Simulation summary

DFT-PBEsol run on TiSi2GeO8 (space group P-1) finished: volume of the unit cell = 106.2 Å³, number of atoms in the cell = 12
PET-MAD-S 1.6 (machine-learned potential) run on Ga5NP4 (space group Imm2) finished: unit cell volume (20 atoms) = 363.4 Å³
DFT-r2SCAN run on Be3ZrS4 (space group P3m1) finished: unit-cell volume (Z = 1) = 123.2 Å³
vdW-DF-cx run on SnPbGe2 (space group P-4m2) finished: conventional cell volume (4 atoms) = 124.7 Å³
DFT-r2SCAN run on RbCaAgSnO4 (space group P2_1/m) finished: volume of the unit cell = 249.6 Å³, number of formula units Z = 2, volume per atom = 15.60 Å³
PET-MAD-S 1.6 (machine-learned potential) run on Hf5CuSn3 (space group P6_3/mcm) finished: volume of the conventional unit cell = 364.7 Å³, number of atoms in the cell = 18, volume per atom = 20.26 Å³
PET-OMat-S (machine-learned potential) run on TlGaBi2 (space group P4/mmm) finished: unit cell volume (Z = 1) = 118.3 Å³
DFT-r2SCAN run on TiIrRhPt (space group Pmmm) finished: volume of the unit cell = 57.40 Å³, number of formula units Z = 1
DFT-r2SCAN run on Sc3RhC4 (space group Immm) finished: conventional cell volume (Z = 2) = 185.3 Å³
PET-MAD-S 1.6 (machine-learned potential) run on W4C3Si5 (space group Cm) finished: volume of the unit cell (24 atoms) = 289.1 Å³
DFT-HSE06 run on kappa-Al2O3 finished: volume of the unit cell (Z = 8) = 358.0 Å³
DFT-HSE06 run on La3Ru2Sn3 (space group C2/m) finished: unit cell volume (Z = 2) = 414.2 Å³
DFT-r2SCAN run on ordered In2GeTe0.5S0.5 (space group I-4) finished: unit-cell volume = 483.7 Å³, number of atoms in the cell = 16, volume per atom = 30.23 Å³
DFT-r2SCAN run on Sn2Pb3STe4 (space group C2/m) finished: unit cell volume (20 atoms) = 642.5 Å³
DFT (LDA) run on PdAgN2 (space group P63/mmc) finished: volume of the conventional unit cell = 95.76 Å³, number of formula units Z = 2
rev-vdW-DF2 run on Sr3W2O3N4 (space group Fmm2) finished: conventional cell volume (Z = 4) = 669.1 Å³
DFT-PBE run on Al3Ni (space group Pm-3m) finished: unit-cell volume = 56.83 Å³, number of formula units Z = 1
DFT-r2SCAN run on Ta3Ga2 (space group P4_132) finished: conventional cell volume (Z = 4) = 329.2 Å³
BEEF-vdW run on HfZrTiS3Se3 (space group Cm) finished: cell volume (18 atoms) = 449.9 Å³, volume per atom = 25.00 Å³
r2SCAN+D4 run on Li2BiSbS4 (space group Pmn2_1) finished: volume of the conventional unit cell (Z = 2) = 360.8 Å³, volume per atom = 22.55 Å³
DFT-r2SCAN run on AlB2-type ScB2 (space group P6/mmm) finished: unit cell volume (Z = 1) = 30.30 Å³
r2SCAN+SOC run on TaTiAlMo5 (space group I4mm) finished: volume of the conventional unit cell = 253.4 Å³, number of atoms in the cell = 16
Stillinger-Weber (force field) run on Cd4Hg2STe5 (space group P3m1) finished: cell volume (12 atoms) = 386.7 Å³, volume per atom = 32.23 Å³
DFT-r2SCAN run on CaIn2P2 (space group P-3m1) finished: cell volume V = 126.1 Å³, number of atoms in the cell = 5
PET-OMAD-S (machine-learned potential) run on Ca2CdSnS4 (space group P4/mmm) finished: unit cell volume (8 atoms) = 176.0 Å³
DFT-PBEsol run on Ta3Mo (space group Cmmm) finished: unit-cell volume (16 atoms) = 271.7 Å³
DFT-PBEsol run on Ti4C3N (space group Pm-3m) finished: cell volume V = 77.80 Å³, number of atoms in the cell = 8, volume per atom = 9.725 Å³
CHGNet 0.3.0 (machine-learned potential) run on ordered Ta0.5Nb0.5Al3 (space group C2/m) finished: cell volume = 513.0 Å³, number of atoms in the cell = 32
PET-OMat-S (machine-learned potential) run on TaCr8 (space group I4/mmm) finished: volume of the conventional unit cell = 222.1 Å³, number of atoms in the cell = 18, volume per atom = 12.34 Å³
DFT-r2SCAN run on SbTeSe (space group P-1) (remark: doubtful: the cell's symmetry or starting geometry may have kept it from a lower structure) finished: unit cell volume = 191.2 Å³, number of formula units Z = 2
DFT-r2SCAN run on RhAsTe (space group P2_13) finished: unit cell volume (12 atoms) = 238.8 Å³
PET-MAD-S 1.6 (machine-learned potential) run on Sb3TeSe (space group P2/m) (remark: doubtful: it relaxed to a cell whose proportions differ from the given one's by over 8%) finished: conventional cell volume (10 atoms) = 299.8 Å³